Computed values

α-aluminum oxide in R-3c, rhombohedral was studied in revTPSS, where its volume of the conventional unit cell (hexagonal axes) equals 258.3 Å³ and its number of atoms in the cell equals 30.

Zr2Ti2Si3GeTe4 in Fmm2 was studied in HSE (remark: doubtful: it relaxed to a cell whose proportions differ from the given one's by over 8%), where its volume of the conventional unit cell (48 atoms) equals 1048 Å³.

tetragonal AgZr2Si in P4/n, tetragonal was studied in r²SCAN, where its volume of the conventional unit cell (40 atoms) equals 775.6 Å³.

orthorhombic Ga2CuPN4 in Pmn21, orthorhombic was studied in r²SCAN, where its volume of the conventional unit cell (Z = 2) equals 167.7 Å³.

Cs3RbPd2Te3Se in P1 was studied in vdW-DF3-opt2, where its volume of the conventional unit cell (10 atoms) equals 355.7 Å³.

Within PW91, MoRu in P-6m2 is found to have a volume of the conventional unit cell (2 atoms) of 29.67 Å³ and a volume per atom of 14.84 Å³.

trigonal HgPb2Br6 in P-31m, trigonal was studied in optB86b-vdW, where its volume of the conventional unit cell equals 302.8 Å³ and its number of atoms in the cell equals 9.

Within PBE+U, orthorhombic Mn2Pb2Si2O9 in C2221, orthorhombic is found to have a volume of the conventional unit cell (Z = 4) of 868.2 Å³.

monoclinic AlGaIn2Sb2As2 in Cm, monoclinic was studied in GGA-PBEsol, where its volume of the conventional unit cell equals 454.7 Å³ and its number of formula units Z equals 2.

SnGe3Se4 in R3m was studied in GGA-PBEsol, where its volume of the conventional unit cell (hexagonal axes) equals 559.2 Å³ and its number of formula units Z equals 3.

orthorhombic RuTaSi in Ima2, orthorhombic was studied in r²SCAN, where its volume of the conventional unit cell (Z = 12) equals 522.7 Å³ and its volume per atom equals 14.52 Å³.

Within r²SCAN, trigonal Pd4Cu6Po4Te7 in P-3m1, trigonal is found to have a volume of the conventional unit cell (Z = 1) of 474.2 Å³.

orthorhombic NiMo in Pmma, orthorhombic was studied in HSE, where its volume of the conventional unit cell (4 atoms) equals 50.81 Å³ and its volume per atom equals 12.70 Å³.

Within GGA-PBEsol, orthorhombic GaIn4Sb3Te3 in Pmm2, orthorhombic is found to have a volume of the conventional unit cell (Z = 1) of 374.0 Å³ and a volume per atom of 34.00 Å³.

trigonal Ni2TiLaGe2 in P-3m1, trigonal was studied in LAK, where its volume of the conventional unit cell (Z = 1) equals 108.1 Å³.

Within HSE, orthorhombic sodium ditungstate (Na2W2O7) in Cmc21, orthorhombic is found to have a volume of the conventional unit cell (44 atoms) of 557.9 Å³.

Within PET-MAD-S 1.6 (machine-learned potential), trigonal PtIrRaSe6 in P312, trigonal (remark: doubtful: it relaxed to a cell whose proportions differ from the given one's by over 8%) is found to have a volume of the conventional unit cell of 264.0 Å³ and a number of atoms in the cell of 9.

tetragonal Zn3CoZr4 in P4/mmm, tetragonal was studied in r²SCAN, where its volume of the conventional unit cell (8 atoms) equals 143.4 Å³.

Within rev-vdW-DF2, cubic aluminum (Al) in Fm-3m, cubic is found to have a volume of the conventional unit cell (4 atoms) of 66.37 Å³ and a volume per atom of 16.59 Å³.

Within r²SCAN, tetragonal Al6GaCuLa2 in P4mm, tetragonal is found to have a volume of the conventional unit cell (Z = 1) of 201.2 Å³.

Within BEEF-vdW, orthorhombic GeHf3C3Sn in Amm2, orthorhombic is found to have a volume of the conventional unit cell (Z = 2) of 304.2 Å³.

rhombohedral GaIn4N2Sb3 in R3m, rhombohedral was studied in HSE, where its volume of the conventional unit cell (hexagonal axes) equals 754.3 Å³, its number of atoms in the cell equals 30 and its volume per atom equals 25.14 Å³.

cubic ZnFe3 in Fm-3m, cubic was studied in SevenNet-l3i5 (machine-learned potential), where its volume of the conventional unit cell (Z = 4) equals 189.9 Å³ and its volume per atom equals 11.87 Å³.

tetragonal GaCu2BS4 in I-4, tetragonal was studied in LC-ωPBE, where its volume of the conventional unit cell (Z = 2) equals 254.8 Å³ and its volume per atom equals 15.92 Å³.

Within MACE-MPA-0 (machine-learned potential), cubic DyLi3 in Fm-3m, cubic is found to have a volume of the conventional unit cell of 380.8 Å³ and a number of formula units Z of 4.

hexagonal CuBaAs in P63/mmc, hexagonal was studied in GGA-PBEsol, where its volume of the conventional unit cell equals 144.9 Å³, its number of atoms in the cell equals 6 and its volume per atom equals 24.15 Å³.

orthorhombic Co3Fe3AsP2 in Imm2, orthorhombic was studied in r²SCAN, where its volume of the conventional unit cell (18 atoms) equals 234.2 Å³ and its volume per atom equals 13.01 Å³.

tetragonal Zn7Mg8BaSi16P32 in P-4, tetragonal was studied in LAK, where its volume of the conventional unit cell (64 atoms) equals 1327 Å³.

Within r²SCAN, RbCuO2 in Cmcm is found to have a volume of the conventional unit cell (Z = 4) of 310.8 Å³.

Within r²SCAN, hexagonal scandium monoboride (ScB) in P-6m2, hexagonal is found to have a volume of the conventional unit cell of 109.1 Å³ and a number of formula units Z of 4.

orthorhombic V6TeSe3 in Amm2, orthorhombic was studied in r2SCAN+D3(BJ), where its volume of the conventional unit cell (20 atoms) equals 339.2 Å³.

Within DFT-LDA, tetragonal AlNaS2 in I41/amd, tetragonal is found to have a volume of the conventional unit cell (16 atoms) of 276.4 Å³.